Computed values

compound, symmetry, case, method, result
Ti4GeSi7, I212121, "neutral Ti vacancy, site 4c at 0 0.25 0.88, Ti-rich", r²SCAN, unrelaxed formation energy 4.18 eV; change of net moment 0.0 μB
In7GaP8, F-43m, "neutral In vacancy, site 4a at 0 0 0, In-rich", r2SCAN+rVV10, unrelaxed formation energy 5.06 eV